AgGaSnTe4 [I-4], electrons by HSE06 + SOC → Seebeck coefficient at 900 K (doping 1e+18 per cm³) -561 μV/K, Seebeck coefficient at 900 K (doping 1e+19 per cm³) -382 μV/K, Seebeck coefficient at 900 K (doping 1e+20 per cm³) -213 μV/K, Seebeck coefficient at 900 K (doping 1e+21 per cm³) -98 μV/K
cubic HoNiBi [F-43m], conduction-band electrons by r²SCAN + SOC (remark: The undoped crystal's own electrons and holes change the coefficient by 10 μV/K or more up to 10¹⁸ per cm³ at 300 K, up to 10²⁰ at 600 K and up to 10²⁰ at 900 K, and the second set's often at heavier doping and lower temperature too. Those values hang on the gap, and on giving electrons and holes the same relaxation time. In the DFT code and without spin-orbit coupling, HSE06 gives these bands a gap of 0.30 eV) → Seebeck coefficient at 900 K (doping 1e+18 per cm³) -20 μV/K, Seebeck coefficient at 900 K (doping 1e+19 per cm³) -51 μV/K, Seebeck coefficient at 900 K (doping 1e+20 per cm³) -230 μV/K, Seebeck coefficient at 900 K (doping 1e+21 per cm³) -143 μV/K
tetragonal AgBiOS [P4/nmm], free holes by r²SCAN + SOC (remark: The undoped crystal's own electrons and holes change the coefficient by 10 μV/K or more up to 10¹⁸ per cm³ at 600 K and up to 10¹⁹ at 900 K, and the second set's often at heavier doping and lower temperature too. Those values, of which some even have their sign reversed, hang on the gap, and on giving electrons and holes the same relaxation time. r2SCAN usually makes a gap too narrow. HSE06 gives these bands a gap of 1.12 eV) → Seebeck coefficient at 900 K (doping 1e+19 per cm³) 479 μV/K, Seebeck coefficient at 900 K (doping 1e+20 per cm³) 350 μV/K, Seebeck coefficient at 900 K (doping 1e+21 per cm³) 168 μV/K
tetragonal ZnBeS2 [P-4m2], conduction-band electrons by HSE06 + SOC → Seebeck coefficient at 900 K (doping 1e+18 per cm³) -641 μV/K, Seebeck coefficient at 900 K (doping 1e+19 per cm³) -444 μV/K, Seebeck coefficient at 900 K (doping 1e+20 per cm³) -252 μV/K, Seebeck coefficient at 900 K (doping 1e+21 per cm³) -97 μV/K
La5AgSe8 [I-4], electrons by r²SCAN + SOC → Seebeck coefficient at 900 K (doping 1e+18 per cm³) -646 μV/K, Seebeck coefficient at 900 K (doping 1e+19 per cm³) -449 μV/K, Seebeck coefficient at 900 K (doping 1e+20 per cm³) -261 μV/K, Seebeck coefficient at 900 K (doping 1e+21 per cm³) -123 μV/K
rhombohedral Mg2ScNbO6 [R3], conduction-band electrons by r²SCAN + SOC → Seebeck coefficient at 900 K (doping 1e+18 per cm³) -882 μV/K, Seebeck coefficient at 900 K (doping 1e+19 per cm³) -683 μV/K, Seebeck coefficient at 900 K (doping 1e+20 per cm³) -485 μV/K, Seebeck coefficient at 900 K (doping 1e+21 per cm³) -287 μV/K
cubic ZnHfF6 [Fm-3m], conduction-band electrons by HSE06 + SOC → Seebeck coefficient at 900 K (doping 1e+18 per cm³) -567 μV/K, Seebeck coefficient at 900 K (doping 1e+19 per cm³) -370 μV/K, Seebeck coefficient at 900 K (doping 1e+20 per cm³) -184 μV/K
cubic Zn4OS3 [P-43m], free holes by r²SCAN + SOC → Seebeck coefficient at 900 K (doping 1e+18 per cm³) 788 μV/K, Seebeck coefficient at 900 K (doping 1e+19 per cm³) 590 μV/K, Seebeck coefficient at 900 K (doping 1e+20 per cm³) 393 μV/K, Seebeck coefficient at 900 K (doping 1e+21 per cm³) 208 μV/K
Ag2CdSiSeS3 [Cm], electrons by r²SCAN + SOC → Seebeck coefficient at 900 K (doping 1e+18 per cm³) -435 μV/K, Seebeck coefficient at 900 K (doping 1e+19 per cm³) -244 μV/K, Seebeck coefficient at 900 K (doping 1e+20 per cm³) -92 μV/K
SrMgGe [Pnma], electrons by r²SCAN + SOC (remark: The undoped crystal's own electrons and holes change the coefficient by 10 μV/K or more up to 10¹⁹ per cm³ at 600 K and up to 10²⁰ at 900 K, and the second set's often at heavier doping and lower temperature too. Those values hang on the gap, and on giving electrons and holes the same relaxation time. r2SCAN usually makes a gap too narrow. HSE06 gives these bands a gap of 0.35 eV) → Seebeck coefficient at 900 K (doping 1e+18 per cm³) -65 μV/K, Seebeck coefficient at 900 K (doping 1e+19 per cm³) -136 μV/K, Seebeck coefficient at 900 K (doping 1e+20 per cm³) -276 μV/K, Seebeck coefficient at 900 K (doping 1e+21 per cm³) -147 μV/K
rhombohedral silicon oxide phosphate [R-3], conduction-band electrons by HSE06 + SOC → Seebeck coefficient at 900 K (doping 1e+18 per cm³) -558 μV/K, Seebeck coefficient at 900 K (doping 1e+19 per cm³) -361 μV/K, Seebeck coefficient at 900 K (doping 1e+20 per cm³) -175 μV/K
lithium oxybromide antiperovskite, free holes by r²SCAN + SOC → Seebeck coefficient at 900 K (doping 1e+18 per cm³) 861 μV/K, Seebeck coefficient at 900 K (doping 1e+19 per cm³) 663 μV/K, Seebeck coefficient at 900 K (doping 1e+20 per cm³) 465 μV/K, Seebeck coefficient at 900 K (doping 1e+21 per cm³) 272 μV/K
α-BiBO, conduction-band electrons by r²SCAN + SOC → Seebeck coefficient at 900 K (doping 1e+18 per cm³) -716 μV/K, Seebeck coefficient at 900 K (doping 1e+19 per cm³) -518 μV/K, Seebeck coefficient at 900 K (doping 1e+20 per cm³) -323 μV/K, Seebeck coefficient at 900 K (doping 1e+21 per cm³) -149 μV/K
triclinic C4H5ON2I [P-1], free holes by HSE06 + SOC → Seebeck coefficient at 900 K (doping 1e+18 per cm³) 755 μV/K, Seebeck coefficient at 900 K (doping 1e+19 per cm³) 556 μV/K, Seebeck coefficient at 900 K (doping 1e+20 per cm³) 358 μV/K, Seebeck coefficient at 900 K (doping 1e+21 per cm³) 162 μV/K
orthorhombic AgTaS3 [Cmcm], conduction-band electrons by HSE06 + SOC → Seebeck coefficient at 900 K (doping 1e+18 per cm³) 2 μV/K, Seebeck coefficient at 900 K (doping 1e+19 per cm³) -241 μV/K, Seebeck coefficient at 900 K (doping 1e+20 per cm³) -181 μV/K, Seebeck coefficient at 900 K (doping 1e+21 per cm³) -76 μV/K
orthorhombic BiCuZrS4 [Imma], conduction-band electrons by r²SCAN + SOC (remark: The undoped crystal's own electrons and holes change the coefficient by 10 μV/K or more up to 10¹⁸ per cm³ at 600 K and up to 10¹⁹ at 900 K, and the second set's often at heavier doping and lower temperature too. Those values hang on the gap, and on giving electrons and holes the same relaxation time. r2SCAN usually makes a gap too narrow. HSE06 gives these bands a gap of 0.87 eV) → Seebeck coefficient at 900 K (doping 1e+18 per cm³) -126 μV/K, Seebeck coefficient at 900 K (doping 1e+19 per cm³) -233 μV/K, Seebeck coefficient at 900 K (doping 1e+20 per cm³) -204 μV/K, Seebeck coefficient at 900 K (doping 1e+21 per cm³) -68 μV/K
TbSF [P4/nmm], electrons by r²SCAN + SOC → Seebeck coefficient at 900 K (doping 1e+18 per cm³) -529 μV/K, Seebeck coefficient at 900 K (doping 1e+19 per cm³) -332 μV/K, Seebeck coefficient at 900 K (doping 1e+20 per cm³) -151 μV/K
tetragonal ordered Zr0.75Ti0.25O2 [I-42m], conduction-band electrons by HSE06 + SOC → Seebeck coefficient at 900 K (doping 1e+18 per cm³) -822 μV/K, Seebeck coefficient at 900 K (doping 1e+19 per cm³) -623 μV/K, Seebeck coefficient at 900 K (doping 1e+20 per cm³) -425 μV/K, Seebeck coefficient at 900 K (doping 1e+21 per cm³) -227 μV/K
orthorhombic AgPdRhO4 [Imma], free holes by r²SCAN + SOC (remark: The undoped crystal's own electrons and holes change the coefficient by 10 μV/K or more up to 10¹⁸ per cm³ at 300 K, up to 10²⁰ at 600 K and up to 10²¹ at 900 K, and the second set's often at heavier doping and lower temperature too. Those values, of which some even have their sign reversed, hang on the gap, and on giving electrons and holes the same relaxation time. r2SCAN usually makes a gap too narrow. HSE06 gives these bands a gap of 1.21 eV) → Seebeck coefficient at 900 K (doping 1e+18 per cm³) -137 μV/K, Seebeck coefficient at 900 K (doping 1e+19 per cm³) -129 μV/K, Seebeck coefficient at 900 K (doping 1e+20 per cm³) -30 μV/K, Seebeck coefficient at 900 K (doping 1e+21 per cm³) 208 μV/K
rhombohedral SrZn(CO3)2 [R-3], conduction-band electrons by HSE06 + SOC → Seebeck coefficient at 900 K (doping 1e+18 per cm³) -635 μV/K, Seebeck coefficient at 900 K (doping 1e+19 per cm³) -437 μV/K, Seebeck coefficient at 900 K (doping 1e+20 per cm³) -244 μV/K, Seebeck coefficient at 900 K (doping 1e+21 per cm³) -87 μV/K
hexagonal CsTbS2 [P6_3/mmc], conduction-band electrons by DFT-HSE06 → Seebeck coefficient at 900 K (doping 1e+18 per cm³) -654 μV/K, Seebeck coefficient at 900 K (doping 1e+19 per cm³) -456 μV/K, Seebeck coefficient at 900 K (doping 1e+20 per cm³) -261 μV/K, Seebeck coefficient at 900 K (doping 1e+21 per cm³) -95 μV/K
triclinic zinc citrate dihydrate [P-1], free holes by HSE06 + SOC (remark: The holes are so heavy that they may hop rather than move in bands, which the calculation assumes) → Seebeck coefficient at 900 K (doping 1e+18 per cm³) 745 μV/K, Seebeck coefficient at 900 K (doping 1e+19 per cm³) 547 μV/K, Seebeck coefficient at 900 K (doping 1e+20 per cm³) 347 μV/K, Seebeck coefficient at 900 K (doping 1e+21 per cm³) 137 μV/K
SmVO4 [I41/a], electrons by DFT-HSE06 → Seebeck coefficient at 900 K (doping 1e+18 per cm³) -848 μV/K, Seebeck coefficient at 900 K (doping 1e+19 per cm³) -650 μV/K, Seebeck coefficient at 900 K (doping 1e+20 per cm³) -452 μV/K, Seebeck coefficient at 900 K (doping 1e+21 per cm³) -255 μV/K
hexagonal KMo3Se3 [P6_3/m], free holes by HSE06 + SOC → Seebeck coefficient at 900 K (doping 1e+18 per cm³) -4 μV/K, Seebeck coefficient at 900 K (doping 1e+19 per cm³) -4 μV/K, Seebeck coefficient at 900 K (doping 1e+20 per cm³) -6 μV/K
tetragonal ordered In0.5Al0.5N [I-42d], free holes by HSE06 + SOC → Seebeck coefficient at 900 K (doping 1e+18 per cm³) 831 μV/K, Seebeck coefficient at 900 K (doping 1e+19 per cm³) 632 μV/K, Seebeck coefficient at 900 K (doping 1e+20 per cm³) 435 μV/K, Seebeck coefficient at 900 K (doping 1e+21 per cm³) 247 μV/K
monoclinic BaSb2 [P2_1/m], free holes by r²SCAN + SOC (remark: The undoped crystal's own electrons and holes change the coefficient by 10 μV/K or more up to 10²⁰ per cm³ at 300 K, up to 10²⁰ at 600 K and up to 10²⁰ at 900 K, and the second set's often at heavier doping and lower temperature too. Those values, of which some even have their sign reversed, hang on the overlap, and on giving electrons and holes the same relaxation time. r2SCAN can close a real gap) → Seebeck coefficient at 900 K (doping 1e+18 per cm³) -35 μV/K, Seebeck coefficient at 900 K (doping 1e+19 per cm³) -32 μV/K, Seebeck coefficient at 900 K (doping 1e+21 per cm³) 44 μV/K
monoclinic In3AsS3 [Cm], conduction-band electrons by HSE06 + SOC → Seebeck coefficient at 900 K (doping 1e+18 per cm³) -406 μV/K, Seebeck coefficient at 900 K (doping 1e+19 per cm³) -218 μV/K, Seebeck coefficient at 900 K (doping 1e+20 per cm³) -80 μV/K
ordered Hf0.5Zr0.5O2 [P2_1/c], conduction-band electrons by HSE06 + SOC → Seebeck coefficient at 900 K (doping 1e+18 per cm³) -814 μV/K, Seebeck coefficient at 900 K (doping 1e+19 per cm³) -616 μV/K, Seebeck coefficient at 900 K (doping 1e+20 per cm³) -420 μV/K, Seebeck coefficient at 900 K (doping 1e+21 per cm³) -235 μV/K
rhombohedral BiSb3Te6 [R3m], free holes by r²SCAN + SOC (remark: The undoped crystal's own electrons and holes change the coefficient by 10 μV/K or more up to 10¹⁹ per cm³ at 300 K, up to 10¹⁹ at 600 K and up to 10²⁰ at 900 K, and the second set's often at heavier doping and lower temperature too. Those values hang on the gap, and on giving electrons and holes the same relaxation time. r2SCAN usually makes a gap too narrow. HSE06 gives these bands a gap of 0.13 eV) → Seebeck coefficient at 900 K (doping 1e+18 per cm³) 47 μV/K, Seebeck coefficient at 900 K (doping 1e+19 per cm³) 68 μV/K, Seebeck coefficient at 900 K (doping 1e+20 per cm³) 157 μV/K
Ba4Sn2O [P21/m], electrons by r²SCAN + SOC (remark: The undoped crystal's own electrons and holes change the coefficient by 10 μV/K or more up to 10²⁰ per cm³ at 300 K, up to 10²⁰ at 600 K and up to 10²¹ at 900 K, and the second set's often at heavier doping and lower temperature too. Those values hang on the overlap, and on giving electrons and holes the same relaxation time. r2SCAN can close a real gap. HSE06 gives these bands no gap) → Seebeck coefficient at 900 K (doping 1e+18 per cm³) -22 μV/K, Seebeck coefficient at 900 K (doping 1e+19 per cm³) -24 μV/K, Seebeck coefficient at 900 K (doping 1e+20 per cm³) -41 μV/K, Seebeck coefficient at 900 K (doping 1e+21 per cm³) -81 μV/K
trigonal tungsten sulfoselenide [P-3m1], free holes by HSE06 + SOC → Seebeck coefficient at 900 K (doping 1e+18 per cm³) 458 μV/K, Seebeck coefficient at 900 K (doping 1e+19 per cm³) 394 μV/K, Seebeck coefficient at 900 K (doping 1e+20 per cm³) 206 μV/K, Seebeck coefficient at 900 K (doping 1e+21 per cm³) 75 μV/K
trigonal LuCuS2 [P3m1], conduction-band electrons by r²SCAN + SOC → Seebeck coefficient at 900 K (doping 1e+18 per cm³) -766 μV/K, Seebeck coefficient at 900 K (doping 1e+19 per cm³) -568 μV/K, Seebeck coefficient at 900 K (doping 1e+20 per cm³) -371 μV/K, Seebeck coefficient at 900 K (doping 1e+21 per cm³) -183 μV/K